## Nb6PtAu [Pm-3]
PET-OMAD-S (machine-learned potential) results
conventional cell volume: 136.8 Å³
number of atoms in the cell: 8

## rutile hafnium dioxide
TM results
unit cell volume: 74.79 Å³
number of atoms in the cell: 6
volume per atom: 12.46 Å³